DFT-r2SCAN run on monoclinic NaAgF3 in P21/c, #14 finished: maximum local spin magnetic moment μ_spin within a sphere = 0.50 μ_B, energy by which the best altermagnetic configuration is favored over the best non-altermagnetic one = -4.5 meV per magnetic atom
r2SCAN+U run on tetragonal RbKMnF4 in I4mm, #107 finished: m_e* (∥ ab) = 0.52 mₑ, electron m* (∥ c) = 0.55 mₑ